## Ba$_3$FeO$_7$Sb (No. 107)
r2SCAN+U and HSE06 results
high-frequency dielectric constant: 4.19
lattice contribution to the permittivity ε$_{latt}$: 13.6
real part of the refractive index: 2.05
linear birefringence: 0.061
normal-incidence reflectivity from ε$_∞$: 0.118
electronic polarisability: 22.3 Å³ per formula unit

## Mg3In2Sn3 (C2)
r²SCAN results
density of states at the Fermi energy: 0.40 per eV per atom

## amorphous La$_{0.9}$Sr$_{0.1}$O$_{1.45}$ on Si
r2SCAN with hybrid band edges results
remark: a learned potential made the glass; this method failed its lab check
valence band offset (barrier for holes): 2.245 eV

## Ag$_3$Ca$_2$Ga$_4$In (No. 115)
r²SCAN results
ΔH$_f$: -0.32 eV per atom

## LiNa$_3$Te$_6$U$_2$ (No. 12)
r2SCAN+rVV10 results
lithium electric field gradient (V$_{zz}$): 0.007 ×10²¹ V/m²
electric field gradient asymmetry η at the lithium nucleus: 0.46
magnitude of C$_Q$(Li): 0.0072 MHz
Li NQR frequency ν$_{NQR}$ (highest line): 0.0037 MHz

## GeMnYb (No. 189)
r²SCAN results
bare conduction-electron plasma energy E$_p$: 0.93 eV
energy of the lowest plasmon mode: 15.41 eV
fraction of incident sunlight absorbed by an opaque specimen: 52 %
light transmittance τ$_v$ of a 10 nm layer: 23 %
mean ε2 over 800–2500 nm (interband only, no Drude term): 20

## NpO$_6$V$_2$ (No. 12)
r2SCAN+U results
energy above hull (E$_{hull}$): 13 meV atom⁻¹
density ρ: 6.85 g/cm3
formation energy E$_f$ calculated with spin–orbit coupling (SOC): -2.894 eV per atom

## amorphous Si-N-C (31 at.% N and 27 at.% C, balance Si, ρ = 2.677 g/cm³)
r2SCAN with HSE06's shift results
remark: a learned potential made the glass; this method failed a lab check: refractive index
refractive index (633 nm): 2.470